Crystal; Symmetry; Theory; Remark; Total magnetic moment per formula unit [μB]
Mg4MnCd3S4Te4; Cm; DFT-PBEsol; another spin order may be lower; 5.00